Calculations on Sr2Fe2P2N [C2/m, No. 12] with r²SCAN yield a largest spin magnetic moment in an atom-centered sphere of 2.63 Bohr magnetons. With r²SCAN, we obtain for K2Zn(SeO4)2·6H2O [P2_1/c, No. 14] a minimum H–O interatomic distance of 0.98 angstrom, a minimum Se–O interatomic distance of 1.64 angstrom, a minimum Zn–O interatomic distance of 2.02 angstrom and a minimum K–O interatomic distance of 2.74 angstrom. With DD-r²SCANH, we obtain for InSnI3 [Cmcm, No. 63] a calculated widest gap in the density of states around E_F of 2.625 eV and a calculated HOMO-LUMO gap of 2.625 eV. With r²SCAN with HSE06 band edges, we obtain for a lithium-on-strontium substitution (LiSr) in SrWON2 [P1, No. 1] (Wyckoff 1a, (x, y, z) = (0.74, 0.77, 0.75), μ_i fixed by the compound's decomposition products) a formation energy in the 0 charge state with the Fermi level at the valence band maximum of 3.60 eV and a formation energy in the -1 charge state with the Fermi level at the valence band maximum of 3.60 eV. Calculations on Y2HfRh5Ga2 [P4/mbm, No. 127] with r²SCAN yield a R at λ = 450 nm of 37 %, a R at λ = 550 nm of 49 %, a R at λ = 633 nm of 54 % and a R at λ = 650 nm of 55 %. Calculations on Pd2Cl5F3 [Cm, No. 8] (biaxial ε_∥ = -2.4%, (001) plane) with r²SCAN yield a lowest q = 0 optical phonon frequency ν_opt (minus sign if imaginary) of 59.00 cm-1. With r²SCAN, we obtain for La3AuGeS7 [P6_3, No. 173] a shear modulus G of 33.8 GPa, a Young's modulus E of 86.5 GPa, a Poisson ratio of 0.28, a theoretical density of 5.39 g/cm^3, a B of 66.0 GPa and an elastic anisotropy (universal index) of 0.03. Calculations on Ni2AlSi2 [P-3m1, No. 164] with HSE06 yield a calculated band gap E_g of 0.00 eV. Calculations on hole-type charge carriers in PdSe2O5 [C2/c, No. 15] with HSE06+SOC yield a S (300 K, doping 1e+18 cm⁻³) of 721 μV/K, a S (300 K, doping 1e+19 cm⁻³) of 523 μV/K, a S (300 K, doping 1e+20 cm⁻³) of 325 μV/K and a S (300 K, doping 1e+21 cm⁻³) of 128 μV/K. Calculations on Ta4CN [C2/m, No. 12] with r²SCAN yield a V_zz at the C nucleus of 0.09 ×10²¹ V/m², a η_Q(C) of 0.70, a V_zz at the N nucleus of 0.37 ×10²¹ V/m², a η_Q(N) of 0.54, an abs(C_Q) for N of 0.185 MHz and a max. NQR freq. (N) of 0.164 MHz. With r²SCAN, we obtain for NiAs-type titanium monosulfide a mean atoms-in-molecules (AIM) basin volume for Ti of 9.9 Å3 and a mean atoms-in-molecules (AIM) basin volume for S of 19.8 Å3. Calculations on Sr2CuZnO4 [P4/mmm] (+2% biaxial strain in the (001) plane, other dimensions held) with PBEsol+DMFT yield a largest persistent d-electron local moment in the paramagnet of 0.717 Bohr magnetons and a largest equal-time local magnetic moment of any d shell of 0.908 Bohr magnetons. With r²SCAN, we obtain for ordered W0.5Mo0.5B2 [Pmmn, No. 59] a mean atomic volume of 9.5 Å³/atom. With r²SCAN, we obtain for NaCaLuF6 [P3, No. 143] a static relative permittivity of 8.4. Calculations on KNbO3/Ba0.5Ca0.5TiO3 on KNbO3(001) with a dielectric-dependent hybrid+SOC yield a VBM of KNbO3 relative to Ba0.5Ca0.5TiO3 of -0.110 eV, a calculated band gap of KNbO3 of 2.889 eV and a calculated band gap of Ba0.5Ca0.5TiO3 of 3.294 eV. Calculations on K2PaOsO6 [Fm-3m, No. 225] with r²SCAN yield a mean atomic volume of 14.1 Å³/atom. With G0W0 from r²SCAN, plus r²SCAN's shift by spin-orbit coupling, we obtain for wurtzite CdSe [P63mc] (on the r2SCAN+rVV10 structure) a calculated min. direct gap of 1.70 eV. In the lab, it shows a band gap of 1.74 eV (hexagonal). Calculations on antisite tellurium on the aluminum sublattice (TeAl) in lithium aluminum telluride [I-42d, No. 122] (in the growth regime where the defect forms most readily) with r²SCAN+rVV10 with HSE06 band edges yield a formation energy in the -3 charge state with the Fermi level at the valence band maximum of 8.23 eV. Calculations on PtSi(110)/Si0.5Ge0.5(111) interface with Al substituted for Ge or Si (impurity sheet density 1.25×10¹⁴ cm⁻²) with r²SCAN (remark: the Fermi level reaches a band edge; an idealized interface; this method failed its lab check) yield an electron barrier change due to interface doping, Φ_Bn(doped) − Φ_Bn(clean) of -0.01 eV. Calculations on Sc9ZrIn2 [P4/mmm, No. 123] with r²SCAN yield a d(log moment)/d(log volume) of 1.05 and a B of 64.2 GPa. With r²SCAN, we obtain for L21 Co2TiAl (111) (terminated by a half-occupied layer of Co over Al) a work function of 4.03 eV. With r²SCAN shifted to the HSE06 gap+SOC, we obtain for Na2CaHgSb2 [Pmc2_1, No. 26] a RI at 589 nm (along a) of 3.85, a b-axis refractive index at 589 nm of 4.12 and a n (E ∥ c, λ = 589 nm) of 4.23. Calculations on GaSb(100) with a Ta overlayer with r²SCAN with HSE06 band edges (remark: this method failed a lab check: a barrier's change between two contacts on one III–V crystal; this method failed a lab check: a barrier's change between two nitrides or other such compounds on Si or Ge) yield an n-type Schottky barrier of 0.48 eV and a p-type Schottky barrier of 0.06 eV. Calculations on Li6CoBr8 [Fm-3m, No. 225] with r²SCAN+U shifted to the HSE06 gap yield an energy at which direct absorption first reaches 10 per micrometre of 4.86 eV, a direct absorption coefficient at 589 nm of 0.00 per μm and an ideal solar cell efficiency for a 0.5 μm thick absorber with direct absorption only of 0.0 %.